First-principles data

Compound & Symmetry & System & Theory & Remark & Result \\
\hline
orthorhombic BaLaAlO$_{4}$ & No. 19 & hole transport & HSE06+SOC & - & thermoelectric power (TEP) at 300 K with doping of 1e+18 per cubic centimetre 745 μV/K; thermoelectric power (TEP) at 300 K with doping of 1e+19 per cubic centimetre 547 μV/K; thermoelectric power (TEP) at 300 K with doping of 1e+20 per cubic centimetre 348 μV/K; thermoelectric power (TEP) at 300 K with doping of 1e+21 per cubic centimetre 153 μV/K \\
tetragonal Ag$_{3}$SbO$_{4}$ & No. 91 & conduction electrons & r2SCAN+SOC & The undoped crystal's own electrons and holes change the coefficient by 10 μV/K or more up to 10¹⁸ per cm³ at 300 K, up to 10¹⁹ at 600 K and up to 10¹⁹ at 900 K, and the second set's often at heavier doping and lower temperature too. Those values hang on the gap, and on giving electrons and holes the same relaxation time. r2SCAN usually makes a gap too narrow. HSE06 gives these bands a gap of 1.04 eV & thermoelectric power (TEP) at 300 K with doping of 1e+18 per cubic centimetre -348 μV/K; thermoelectric power (TEP) at 300 K with doping of 1e+19 per cubic centimetre -188 μV/K; thermoelectric power (TEP) at 300 K with doping of 1e+20 per cubic centimetre -56 μV/K \\
triclinic potassium biselenite & No. 2 & hole transport & r2SCAN+SOC & - & thermoelectric power (TEP) at 300 K with doping of 1e+18 per cubic centimetre 718 μV/K; thermoelectric power (TEP) at 300 K with doping of 1e+19 per cubic centimetre 520 μV/K; thermoelectric power (TEP) at 300 K with doping of 1e+20 per cubic centimetre 322 μV/K; thermoelectric power (TEP) at 300 K with doping of 1e+21 per cubic centimetre 131 μV/K \\
monoclinic Cs$_{3}$AlGe$_{2}$O$_{7}$ & No. 15 & hole transport & HSE06+SOC & The holes are so heavy that they may hop rather than move in bands, which the calculation assumes & thermoelectric power (TEP) at 300 K with doping of 1e+18 per cubic centimetre 774 μV/K; thermoelectric power (TEP) at 300 K with doping of 1e+19 per cubic centimetre 576 μV/K; thermoelectric power (TEP) at 300 K with doping of 1e+20 per cubic centimetre 377 μV/K; thermoelectric power (TEP) at 300 K with doping of 1e+21 per cubic centimetre 174 μV/K \\
Cu2CdGeSeS3 & Cm & n-type conduction & HSE06+SOC & - & thermoelectric power (TEP) at 300 K with doping of 1e+18 per cubic centimetre -261 μV/K; thermoelectric power (TEP) at 300 K with doping of 1e+19 per cubic centimetre -100 μV/K; thermoelectric power (TEP) at 300 K with doping of 1e+20 per cubic centimetre -28 μV/K \\
Te2SeO7 & Pmn21 & holes & HSE06+SOC & - & thermoelectric power (TEP) at 300 K with doping of 1e+18 per cubic centimetre 575 μV/K; thermoelectric power (TEP) at 300 K with doping of 1e+19 per cubic centimetre 378 μV/K; thermoelectric power (TEP) at 300 K with doping of 1e+20 per cubic centimetre 190 μV/K; thermoelectric power (TEP) at 300 K with doping of 1e+21 per cubic centimetre 52 μV/K \\
Mg(BF4)2 & C2/m & electrons & r2SCAN+SOC & - & thermoelectric power (TEP) at 300 K with doping of 1e+18 per cubic centimetre -434 μV/K; thermoelectric power (TEP) at 300 K with doping of 1e+19 per cubic centimetre -241 μV/K; thermoelectric power (TEP) at 300 K with doping of 1e+20 per cubic centimetre -84 μV/K \\
orthorhombic BaLaAuTe$_{2}$Se & No. 63 & conduction electrons & r2SCAN+SOC & The undoped crystal's own electrons and holes change the coefficient by 10 μV/K or more up to 10¹⁸ per cm³ at 900 K, and the second set's often at heavier doping and lower temperature too. Those values hang on the gap, and on giving electrons and holes the same relaxation time. r2SCAN usually makes a gap too narrow. HSE06 gives these bands a gap of 1.31 eV & thermoelectric power (TEP) at 300 K with doping of 1e+18 per cubic centimetre -471 μV/K; thermoelectric power (TEP) at 300 K with doping of 1e+19 per cubic centimetre -277 μV/K; thermoelectric power (TEP) at 300 K with doping of 1e+20 per cubic centimetre -112 μV/K; thermoelectric power (TEP) at 300 K with doping of 1e+21 per cubic centimetre -31 μV/K \\
RhSbAs & P21/c & electrons & r2SCAN+SOC & The undoped crystal's own electrons and holes change the coefficient by 10 μV/K or more up to 10¹⁹ per cm³ at 600 K and up to 10²⁰ at 900 K, and the second set's often at heavier doping and lower temperature too. Those values, of which some even have their sign reversed, hang on the gap, and on giving electrons and holes the same relaxation time. r2SCAN usually makes a gap too narrow. HSE06 gives these bands a gap of 0.59 eV & thermoelectric power (TEP) at 300 K with doping of 1e+18 per cubic centimetre -474 μV/K; thermoelectric power (TEP) at 300 K with doping of 1e+19 per cubic centimetre -285 μV/K; thermoelectric power (TEP) at 300 K with doping of 1e+20 per cubic centimetre -138 μV/K; thermoelectric power (TEP) at 300 K with doping of 1e+21 per cubic centimetre -67 μV/K \\
TbPO4 & I41/amd & electrons & r2SCAN+SOC & - & thermoelectric power (TEP) at 300 K with doping of 1e+18 per cubic centimetre -672 μV/K; thermoelectric power (TEP) at 300 K with doping of 1e+19 per cubic centimetre -474 μV/K; thermoelectric power (TEP) at 300 K with doping of 1e+20 per cubic centimetre -280 μV/K; thermoelectric power (TEP) at 300 K with doping of 1e+21 per cubic centimetre -110 μV/K \\
Ba2ZnS3 & Pnma & electrons & r2SCAN+SOC & - & thermoelectric power (TEP) at 300 K with doping of 1e+18 per cubic centimetre -443 μV/K; thermoelectric power (TEP) at 300 K with doping of 1e+19 per cubic centimetre -250 μV/K; thermoelectric power (TEP) at 300 K with doping of 1e+20 per cubic centimetre -92 μV/K; thermoelectric power (TEP) at 300 K with doping of 1e+21 per cubic centimetre -28 μV/K \\
monoclinic RbBe$_{2}$P$_{3}$O$_{10}$ & No. 15 & hole transport & HSE06+SOC & The holes are so heavy that they may hop rather than move in bands, which the calculation assumes & thermoelectric power (TEP) at 300 K with doping of 1e+18 per cubic centimetre 787 μV/K; thermoelectric power (TEP) at 300 K with doping of 1e+19 per cubic centimetre 589 μV/K; thermoelectric power (TEP) at 300 K with doping of 1e+20 per cubic centimetre 390 μV/K; thermoelectric power (TEP) at 300 K with doping of 1e+21 per cubic centimetre 188 μV/K \\
rhombohedral RbHoSe$_{2}$ & No. 166 & hole transport & DFT-HSE06 & - & thermoelectric power (TEP) at 300 K with doping of 1e+18 per cubic centimetre 536 μV/K; thermoelectric power (TEP) at 300 K with doping of 1e+19 per cubic centimetre 340 μV/K; thermoelectric power (TEP) at 300 K with doping of 1e+20 per cubic centimetre 160 μV/K; thermoelectric power (TEP) at 300 K with doping of 1e+21 per cubic centimetre 33 μV/K \\
Cu2O & Fd-3m & electrons & r2SCAN+SOC & The undoped crystal's own electrons and holes change the coefficient by 10 μV/K or more up to 10¹⁸ per cm³ at 900 K, and the second set's often at heavier doping and lower temperature too. Those values hang on the gap, and on giving electrons and holes the same relaxation time. r2SCAN usually makes a gap too narrow. HSE06 gives these bands a gap of 2.55 eV & thermoelectric power (TEP) at 300 K with doping of 1e+18 per cubic centimetre -500 μV/K; thermoelectric power (TEP) at 300 K with doping of 1e+19 per cubic centimetre -304 μV/K; thermoelectric power (TEP) at 300 K with doping of 1e+20 per cubic centimetre -128 μV/K; thermoelectric power (TEP) at 300 K with doping of 1e+21 per cubic centimetre -31 μV/K \\
half-Heusler HoPtBi & - & conduction electrons & r2SCAN+SOC & The undoped crystal's own electrons and holes change the coefficient by 10 μV/K or more up to 10¹⁹ per cm³ at 300 K, up to 10²⁰ at 600 K and up to 10²⁰ at 900 K, and the second set's often at heavier doping and lower temperature too. Those values hang on the overlap, and on giving electrons and holes the same relaxation time. In the DFT code and without spin-orbit coupling, HSE06 gives these bands no gap & thermoelectric power (TEP) at 300 K with doping of 1e+18 per cubic centimetre -65 μV/K; thermoelectric power (TEP) at 300 K with doping of 1e+19 per cubic centimetre -74 μV/K; thermoelectric power (TEP) at 300 K with doping of 1e+20 per cubic centimetre -72 μV/K; thermoelectric power (TEP) at 300 K with doping of 1e+21 per cubic centimetre -31 μV/K \\
tetragonal RuAl$_{2}$ & No. 139 & hole transport & r2SCAN+SOC & The undoped crystal's own electrons and holes change the coefficient by 10 μV/K or more up to 10¹⁹ per cm³ at 300 K, up to 10²⁰ at 600 K and up to 10²⁰ at 900 K, and the second set's often at heavier doping and lower temperature too. Those values hang on the overlap, and on giving electrons and holes the same relaxation time. HSE06 gives these bands a gap of 0.45 eV & thermoelectric power (TEP) at 300 K with doping of 1e+18 per cubic centimetre 42 μV/K; thermoelectric power (TEP) at 300 K with doping of 1e+19 per cubic centimetre 49 μV/K; thermoelectric power (TEP) at 300 K with doping of 1e+20 per cubic centimetre 72 μV/K; thermoelectric power (TEP) at 300 K with doping of 1e+21 per cubic centimetre 40 μV/K \\
triclinic KNaS$_{2}$O$_{7}$ & No. 2 & conduction electrons & HSE06+SOC & - & thermoelectric power (TEP) at 300 K with doping of 1e+18 per cubic centimetre -418 μV/K; thermoelectric power (TEP) at 300 K with doping of 1e+19 per cubic centimetre -226 μV/K; thermoelectric power (TEP) at 300 K with doping of 1e+20 per cubic centimetre -76 μV/K \\
monoclinic ZnAu$_{2}$F$_{8}$ & No. 14 & conduction electrons & HSE06+SOC & - & thermoelectric power (TEP) at 300 K with doping of 1e+18 per cubic centimetre -649 μV/K; thermoelectric power (TEP) at 300 K with doping of 1e+19 per cubic centimetre -451 μV/K; thermoelectric power (TEP) at 300 K with doping of 1e+20 per cubic centimetre -261 μV/K; thermoelectric power (TEP) at 300 K with doping of 1e+21 per cubic centimetre -100 μV/K \\
Sn3F8 & P21/c & holes & r2SCAN+SOC & - & thermoelectric power (TEP) at 300 K with doping of 1e+18 per cubic centimetre 688 μV/K; thermoelectric power (TEP) at 300 K with doping of 1e+19 per cubic centimetre 490 μV/K; thermoelectric power (TEP) at 300 K with doping of 1e+20 per cubic centimetre 294 μV/K; thermoelectric power (TEP) at 300 K with doping of 1e+21 per cubic centimetre 110 μV/K \\
TaRuP & Pnma & holes & HSE06+SOC & - & thermoelectric power (TEP) at 300 K with doping of 1e+18 per cubic centimetre -3 μV/K; thermoelectric power (TEP) at 300 K with doping of 1e+19 per cubic centimetre -2 μV/K; thermoelectric power (TEP) at 300 K with doping of 1e+20 per cubic centimetre -2 μV/K; thermoelectric power (TEP) at 300 K with doping of 1e+21 per cubic centimetre 0 μV/K \\
orthorhombic Ca$_{4}$PNSe & No. 63 & hole transport & r2SCAN+SOC & - & thermoelectric power (TEP) at 300 K with doping of 1e+18 per cubic centimetre 472 μV/K; thermoelectric power (TEP) at 300 K with doping of 1e+19 per cubic centimetre 281 μV/K; thermoelectric power (TEP) at 300 K with doping of 1e+20 per cubic centimetre 120 μV/K; thermoelectric power (TEP) at 300 K with doping of 1e+21 per cubic centimetre 40 μV/K \\
trigonal hafnium molybdate & No. 164 & conduction electrons & HSE06+SOC & - & thermoelectric power (TEP) at 300 K with doping of 1e+18 per cubic centimetre -542 μV/K; thermoelectric power (TEP) at 300 K with doping of 1e+19 per cubic centimetre -347 μV/K; thermoelectric power (TEP) at 300 K with doping of 1e+20 per cubic centimetre -172 μV/K; thermoelectric power (TEP) at 300 K with doping of 1e+21 per cubic centimetre -65 μV/K \\
half-Heusler HoAuSn & - & hole transport & r2SCAN+SOC & The undoped crystal's own electrons and holes change the coefficient by 10 μV/K or more up to 10²⁰ per cm³ at 300 K, up to 10²⁰ at 600 K and up to 10²⁰ at 900 K, and the second set's often at heavier doping and lower temperature too. Those values, of which some even have their sign reversed, hang on the overlap, and on giving electrons and holes the same relaxation time. r2SCAN can close a real gap. In the DFT code and without spin-orbit coupling, HSE06 gives these bands a gap of 0.21 eV & thermoelectric power (TEP) at 300 K with doping of 1e+18 per cubic centimetre -37 μV/K; thermoelectric power (TEP) at 300 K with doping of 1e+19 per cubic centimetre -23 μV/K; thermoelectric power (TEP) at 300 K with doping of 1e+20 per cubic centimetre 64 μV/K; thermoelectric power (TEP) at 300 K with doping of 1e+21 per cubic centimetre 23 μV/K \\
Cs2TlBiF6 & Fm-3m & holes & r2SCAN+SOC & - & thermoelectric power (TEP) at 300 K with doping of 1e+18 per cubic centimetre 371 μV/K; thermoelectric power (TEP) at 300 K with doping of 1e+19 per cubic centimetre 184 μV/K; thermoelectric power (TEP) at 300 K with doping of 1e+20 per cubic centimetre 56 μV/K \\